Sb2O3 (space group No. 14) | rev-vdW-DF2 | volume of the conventional unit cell: 346.2 Å³ | number of atoms in the cell: 20 | volume per atom: 17.31 Å³
Sr2Zr3O8 (space group C2/m) | DFT (r2SCAN) | volume of the conventional unit cell (Z = 2): 400.3 Å³
Li4H16As3PC4O12 (space group No. 1) | MACE-MPA-0+D3(BJ) (machine-learned potential) | volume of the conventional unit cell: 430.6 Å³ | number of formula units Z: 1
PuMg4N5 (space group No. 87) | DFT (r2SCAN) | volume of the conventional unit cell: 216.4 Å³ | number of atoms in the cell: 20 | volume per atom: 10.82 Å³
Rb2TeAt6 (space group No. 87) | hybrid DFT (HSE06) | volume of the conventional unit cell: 872.0 Å³ | number of formula units Z: 2
cubic perovskite RbSnBr3 (space group Pm-3m) | HSEsol | volume of the conventional unit cell (5 atoms): 190.8 Å³
Mg2CdO3 (space group Pmmm) | DFT-PBEsol | volume of the conventional unit cell: 129.8 Å³ | number of formula units Z: 2
AlK2F5 (space group No. 63) | DFT (r2SCAN) | volume of the conventional unit cell (Z = 4): 507.2 Å³ | volume per atom: 15.85 Å³
CuTiHf (space group No. 107) | r2SCAN+SOC | volume of the conventional unit cell: 100.9 Å³ | number of formula units Z: 2 | volume per atom: 16.82 Å³
MoIrSiGe (space group Pmm2) | DFT-PBE | volume of the conventional unit cell (12 atoms): 171.6 Å³ | volume per atom: 14.30 Å³
AlHg2AgS4 (space group No. 121) | DFT-PBEsol | volume of the conventional unit cell: 366.8 Å³ | number of atoms in the cell: 16
In2S3 (space group No. 8) | r2SCAN+SOC | volume of the conventional unit cell: 267.6 Å³ | number of formula units Z: 2